Simulation summary

[r2SCAN+U] AsMnNaO4 [Pnma]: average spin moment per Mn atom including induced moments = 5 μB
[r²SCAN] MgRh2V [Fm-3m] (remark: With all its spins parallel, the crystal lies 6.4 meV per spin above this order in r2SCAN, which is far more than in the model. So its spins don't follow the model, and none of these values can be relied on): average spin moment per V atom including induced moments = 1.23 μB